Simulation summary

Na2LiSb [P6_3/mmc] was studied in r2SCAN+rVV10, where its formation energy from the elements equals -0.63 eV per atom.
Within r2SCAN+rVV10, Pb2SiGe3 [P3m1] (remark: doubtful: it includes the strain energy of another functional's geometry) is found to have a formation energy from the elements of 0.28 eV per atom.
EuB4O7 [Pmn2_1] was studied in r2SCAN meta-GGA, where its formation energy from the elements equals -2.79 eV per atom.
Y2Fe2In [Cmmm] was studied in OFR2 (remark: doubtful: it includes the strain energy of another functional's geometry), where its formation energy from the elements equals -0.19 eV per atom.
Within DFT (PBEsol), Ga2Al3Sb5 [Cm] is found to have a formation energy from the elements of -0.11 eV per atom.
LaAg2Al2 [I4/mmm] was studied in MS-PBEl (remark: doubtful: it includes the strain energy of another functional's geometry), where its formation energy from the elements equals -0.43 eV per atom.
Within r2SCAN meta-GGA, MnIrAl2 [P4/mmm] is found to have a formation energy from the elements of -0.65 eV per atom.
SbO2(OH)·H2O [P2_1] was studied in r2SCAN+rVV10, where its formation energy from the elements equals -1.26 eV per atom.
In the lab, Ca3WO6 (P21/c) shows a formation enthalpy of -2930.5 kJ/mol (298 K). Within r2SCAN+U, Ca3WO6 [R-3] is found to have a formation energy from the elements of -3.06 eV per atom.
CaCoRhB2 [I-4m2] was studied in r2SCAN meta-GGA, where its formation energy from the elements equals -0.45 eV per atom.
HfTaB4 [P6/mmm] was studied in RPA@r2SCAN, where its formation energy from the elements equals -0.85 eV per atom.
Within DFT (PBEsol), AgCuAl2Te4 [I-42m] is found to have a formation energy from the elements of -0.28 eV per atom.
Within r2SCAN meta-GGA, a random alloy of LaRh0.733Pt0.267 [Cmcm] is found to have a formation energy from the elements of -0.91 eV per atom.
Within PET-OMat-S (machine-learned potential), PuSe2 [P4/nmm] is found to have a formation energy from the elements of -1.35 eV per atom.
Sr2ZnO2Br2 [C2/m] was studied in r2SCAN meta-GGA, where its formation energy from the elements equals -2.45 eV per atom.
Sr2CBi [I-42d] was studied in r2SCAN+rVV10, where its formation energy from the elements equals -0.70 eV per atom.